DFT results

tetragonal Al2 Bi1 P1 (I-42d), temperature: 300 / DFT (r2SCAN) / κph ∥ c (300 K, BTE, r2SCAN) 20.30 W/(m K)
kesterite Ag₂CdSnSe₄, temperature: 300 / DFT (r2SCAN) / κph ∥ c (300 K, BTE, r2SCAN) 0.59 W/(m K)
orthorhombic Ba1 Cu2 O4 (Cmmm), temperature: 300 / DFT (r2SCAN) / κph ∥ c (300 K, BTE, r2SCAN) 6.04 W/(m K)
rocksalt calcium oxide (Fm-3m), temperature: 300 / DFT (r2SCAN) / κph ∥ c (300 K, BTE, r2SCAN) 28.24 W/(m K); vs lab value: thermal conductivity = 13.9 W/(m K) (ceramic, pore-free)